When triclinic S3 Sb2 Se1 Tl2 [P1̄] is calculated with r2SCAN meta-GGA, the cell volume is 475.7 Å³, the number of atoms in the cell is 16 and the volume per atom is 29.73 Å³. When W2Ag [Fmmm] is calculated with DFT (PBE), the cell volume (12 atoms) is 199.5 Å³ and the volume per atom is 16.62 Å³. We ran r2SCAN+rVV10 on tetragonal Ge1 Ni1 Zr4 [I422] and found that its cell volume (12 atoms) is 228.9 Å³. When monoclinic Hf2 Si3 Ti2 [C2/m] is calculated with MACE-MPA-0 (machine-learned potential), the cell volume is 231.3 Å³, the number of formula units Z is 2 and the volume per atom is 16.52 Å³. We ran EAM (force field) on CoAl [P-6m2] (remark: doubtful: it relaxed to a cell whose proportions differ from the given one's by over 8%) and found that its cell volume is 26.93 Å³, its number of formula units Z is 1 and its volume per atom is 13.47 Å³. We ran DFT (PBEsol) on orthorhombic B2 Co1 W2 [Immm] and found that its cell volume (Z = 2) is 101.0 Å³ and its volume per atom is 10.10 Å³. We ran r2SCAN meta-GGA on orthorhombic Ba2 Ca2 F1 Sb1 Sn1 [Cmcm] and found that its cell volume is 889.6 Å³, its number of formula units Z is 4 and its volume per atom is 31.77 Å³. When rhombohedral B2 Ba1 Hf1 O6 [R3̄] is calculated with r2SCAN meta-GGA, the cell volume (hexagonal axes) is 390.6 Å³ and the number of formula units Z is 3. When 1T-SnSe₂ is calculated with rev-vdW-DF2, the cell volume is 78.86 Å³ and the number of formula units Z is 1. We ran DFT (PBEsol) on tetragonal Cu1 In2 Pd2 [I4/mmm] and found that its cell volume is 164.9 Å³ and its number of atoms in the cell is 10. When rhombohedral As1 Li1 O5 Th3 [R3̄m] is calculated with r2SCAN meta-GGA, the cell volume (hexagonal axes) is 975.6 Å³, the number of atoms in the cell is 60 and the volume per atom is 16.26 Å³. We ran r2SCAN+U on LiNd3CuHf(SO4)4(TeO3)4 [P1] and found that its cell volume (Z = 1) is 574.6 Å³ and its volume per atom is 13.68 Å³. We ran DFT (PBEsol) on tetragonal As1 B3 N2 [I4̄m2] and found that its cell volume (Z = 2) is 97.54 Å³. When monoclinic Ni1 Pd2 Si8 Ti5 [Pm] is calculated with DFT (PBEsol), the cell volume (16 atoms) is 225.9 Å³ and the volume per atom is 14.12 Å³. We ran r2SCAN meta-GGA on tetragonal Ta1 Te4 [P4/mcc] and found that its cell volume is 302.7 Å³, its number of formula units Z is 2 and its volume per atom is 30.27 Å³. We ran DFT-LDA on orthorhombic C1 Se2 [Cmce] (remark: doubtful: it relaxed to a cell whose proportions differ from the given one's by over 8%) and found that its cell volume is 294.3 Å³, its number of atoms in the cell is 12 and its volume per atom is 24.53 Å³.